[r²SCAN] ordered Sr0.5Ca0.5TiO3 (100) surface (Pmc21), top layer SrO, then O, from the bulk band edges: surface EA = 0.95 eV
[HSE] monoclinic Bi2Te2O5(TeO3)2 (011) surface, top layer O, then BiTeO, O and TeO, from the bulk band edges: surface EA = 2.22 eV
[LAK] SnBiSbTe4 (P2/m), atomically thin sheet, 2 layers (remark: doubtful: the k-points may have missed a band edge, or a crossing of bands): surface EA = 4.02 eV
[r2SCAN+D3(BJ)] cesium hexachlororuthenate(IV) (Fm-3m), (110) surface plane, 3.6 Å film: surface EA = 5.29 eV
[r²SCAN] SrNiF4, (010)-oriented slab, about 7 Å thick (on the ordered crystal's own axes), with Br for the outermost F: EA = 5.06 eV
[HSE] Ba4Bi2O (I4mm), (103) surface, ending in Ba over O, from the bulk band edges: surface EA = 1.88 eV
[r2SCAN+rVV10] Al2Te5 (10-1) surface (C2/m), top layer half a layer of Te, then Te and Te, from the bulk band edges: surface EA = 3.74 eV
[r2SCAN+U] Fe5(PO4)4 (01-1) surface (P-1), top layer FeO, then O, from the bulk band edges: surface EA = 5.28 eV
[HSE] Ca2CuFeO3S (100) surface (P4/nmm), top layer Ca2CuFeO3S, then Ca2CuFeO3S, from the bulk band edges: surface EA = 1.79 eV
[HSE06+D3] PtSSe (Cm), atomically thin sheet, 1 layer (remark: doubtful): surface EA = 4.08 eV
[r²SCAN] cesium hexafluorobromate (11-20) surface (R-3m), 14.4 Å film: surface EA = 4.35 eV
[HSE] Ba2VSi2O8 (110) surface (P4bm), top layer SiO, then 2 O, from the bulk band edges: surface EA = 2.15 eV
[GGA-PBEsol] HgGa2Se2 (010) surface (C2/m), 9.3 Å film: surface EA = 4.17 eV
[HSE] ordered Sr0.5Ca0.5ZnF4 (112) surface (I-4), top layer F, then F and F, from the bulk band edges: surface EA = 2.63 eV
[r2SCAN+rVV10] MgSb4Se7 (0001) surface (P-3m1), top layer Se, then Sb and Se, from the bulk band edges: surface EA = 4.76 eV
[r²SCAN] Ba2GdNbO6 (I4/m), (110) surface, ending in O over GdNbO2, from the bulk band edges: surface EA = 2.09 eV
[rev-vdW-DF2] ordered Mg0.2Zn0.8S0.6Te0.4 (11-20) surface (R3m), 8.0 Å film: surface EA = 3.84 eV
[r2SCAN+U] dicalcium manganate (110) surface (I41/acd), top layer O, then Ca4Mn2O6, from the bulk band edges: surface EA = 3.75 eV
[r2SCAN+U] BaNi2V2O8 (R-3), (01-12) surface, ending in O over Ni, from the bulk band edges: surface EA = 3.70 eV
[r2SCAN+D4] CsCaInBr6 (11-20) surface (P312), 3.6 Å film: surface EA = 3.41 eV
[GGA-PBEsol] copper(II) tetracyanoborate, neutral vacant C site (Vac_{C}) (site 1 of 3) in a sheet, 19-atom cell (remark: doubtful): EA = 6.71 eV
[HSE] Na3OCl (110) surface (Pm-3m), top layer half a layer of Na, then NaOCl, from the bulk band edges: surface EA = 0.23 eV
[r²SCAN] Sc2Zr2O7 (110) surface (C2/m), 10.6 Å film: surface EA = 2.66 eV
[HSE] CsHSi2O5 (010) surface (Pnma), top layer half a layer of O, then half a layer of H, half a layer of O, Si, CsO, Si, 2 O, H, 2 O and Si, from the bulk band edges: surface EA = 1.02 eV